Calculated properties

r2SCAN+rVV10 shifted to the HSE06 gap run on C9H8F7NSi (P-1, No. 2) finished: index of refraction at 56° to the a-axis for a wavelength of 589 nm = 1.48, index of refraction at 35° to the a-axis for a wavelength of 589 nm = 1.70, index of refraction at 27° to the b-axis for a wavelength of 589 nm = 1.72
r2SCAN+U shifted to the HSE06 gap run on CrAsO4 (Pnma) finished: RI at 589 nm (along a) = 1.98, n (E ∥ b, λ = 589 nm) = 2.01, RI at 589 nm (along c) = 1.96
r2SCAN+rVV10 shifted to the HSE06 gap run on samarium yttrium bromide SmYBr3 (C2/m, No. 12) finished: refractive index at 589 nm normal to the bc plane = 2.02, RI at 589 nm (along c) = 2.47, n (E ∥ b, λ = 589 nm) = 2.73
r2SCAN+rVV10 shifted to the HSE06 gap run on Ca2SiTe4 (Pnma, No. 62) finished: RI at 589 nm (along a) = 2.69, n (E ∥ b, λ = 589 nm) = 2.63, RI at 589 nm (along c) = 2.76
r2SCAN+U shifted to the HSE06 gap run on SrMn3(PO4)3 (Imma, No. 74) finished: RI at 589 nm (along a) = 3.00, n (E ∥ b, λ = 589 nm) = 1.84, RI at 589 nm (along c) = 1.73
r2SCAN+rVV10 shifted to the HSE06 gap run on BaSeCl (Immm) finished: RI at 589 nm (along a) = 1.97, n (E ∥ b, λ = 589 nm) = 2.20, RI at 589 nm (along c) = 1.95
r2SCAN+rVV10 shifted to the HSE06 gap run on Sb2XeF12 (P21, No. 4) finished: n (λ = 589 nm, E nearly ⊥ ab) = 1.46, n (E ∥ b, λ = 589 nm) = 1.52, index of refraction at 3° to the a-axis for a wavelength of 589 nm = 1.54
r2SCAN shifted to the HSE06 gap run on radium lutetium fluoride RaLu2F8 (C2/m, No. 12) finished: n at 589 nm along the indicatrix axis 46° from the crystallographic c axis = 1.57, index of refraction at 38° to the a-axis for a wavelength of 589 nm = 1.58, n (E ∥ b, λ = 589 nm) = 1.59
r2SCAN shifted to the HSE06 gap run on AlCm3S6 (Cmc21, No. 36) finished: RI at 589 nm (along a) = 2.61, n (E ∥ b, λ = 589 nm) = 2.54, RI at 589 nm (along c) = 2.59
r2SCAN shifted to the HSE06 gap+SOC run on Ba5GeBi2 (Pnma, No. 62) finished: RI at 589 nm (along a) = 3.44, n (E ∥ b, λ = 589 nm) = 2.93, RI at 589 nm (along c) = 3.13
r2SCAN shifted to the HSE06 gap run on sodium lead technetium fluoride Na2PbTcF8 (P2/m, No. 10) finished: n at 589 nm along the indicatrix axis 34° from the crystallographic c axis = 1.59, index of refraction at 36° to the a-axis for a wavelength of 589 nm = 1.66, n (E ∥ b, λ = 589 nm) = 1.66
r2SCAN+rVV10 shifted to the HSE06 gap run on rubidium copper bromide Rb2CuBr7 (I4/mmm, No. 139) finished: refractive index for 589 nm light polarised normal to the c axis = 0.95, RI at 589 nm (along c) = 3.12
r2SCAN shifted to the HSE06 gap run on rubidium indium hydride RbInH4 (I41/a, No. 88) finished: refractive index for 589 nm light polarised normal to the c axis = 1.72, RI at 589 nm (along c) = 1.71
r2SCAN+rVV10 shifted to the HSE06 gap run on FrCmS2 (R-3m) finished: refractive index for 589 nm light polarised normal to the c axis = 2.42, RI at 589 nm (along c) = 2.32
r2SCAN+rVV10 shifted to the HSE06 gap run on NaSr2AlAs3 (C2/m) finished: n (E ∥ b, λ = 589 nm) = 3.10, n at 589 nm along the indicatrix axis 12° from the crystallographic c axis = 3.12, index of refraction at 28° to the a-axis for a wavelength of 589 nm = 3.46
r2SCAN+rVV10 shifted to the HSE06 gap run on C5H10N3O4P (P-1, No. 2) finished: index of refraction at 33° to the b-axis for a wavelength of 589 nm = 1.52, index of refraction at 5° to the a-axis for a wavelength of 589 nm = 1.77, n at 589 nm along the indicatrix axis 41° from the crystallographic c axis = 1.82
r2SCAN+rVV10 shifted to the HSE06 gap run on TlLuSe2 (R-3m) finished: refractive index for 589 nm light polarised normal to the c axis = 2.98, RI at 589 nm (along c) = 3.14
r2SCAN shifted to the HSE06 gap run on Ba5V3O12F apatite finished: refractive index for 589 nm light polarised normal to the c axis = 1.89, RI at 589 nm (along c) = 1.88
r2SCAN+rVV10 shifted to the HSE06 gap run on YICl2 (C2/m) finished: n at 589 nm along the indicatrix axis 38° from the crystallographic c axis = 1.84, index of refraction at 50° to the a-axis for a wavelength of 589 nm = 1.94, n (E ∥ b, λ = 589 nm) = 1.95
r2SCAN+U shifted to the HSE06 gap run on cerium tungsten oxide Ce4WO10 (I4/m, No. 87) finished: refractive index for 589 nm light polarised normal to the c axis = 2.67, RI at 589 nm (along c) = 2.80
r2SCAN+rVV10 shifted to the HSE06 gap run on C20H22CuO4 (P-1, No. 2) finished: index of refraction at 46° to the b-axis for a wavelength of 589 nm = 1.54, n at 589 nm along the indicatrix axis 21° from the crystallographic c axis = 1.90, index of refraction at 34° to the a-axis for a wavelength of 589 nm = 2.17
r2SCAN+rVV10 shifted to the HSE06 gap run on RbInThBr6 (P-31c) finished: refractive index for 589 nm light polarised normal to the c axis = 1.89, RI at 589 nm (along c) = 1.81
r2SCAN shifted to the HSE06 gap run on SbP3O9 (C2221) finished: RI at 589 nm (along a) = 1.72, n (E ∥ b, λ = 589 nm) = 1.76, RI at 589 nm (along c) = 1.76
r2SCAN shifted to the HSE06 gap run on Gd2Zr2O7 (P21/c) finished: n (E ∥ b, λ = 589 nm) = 2.05, n at 589 nm along the indicatrix axis 25° from the crystallographic c axis = 2.07, index of refraction at 40° to the a-axis for a wavelength of 589 nm = 2.08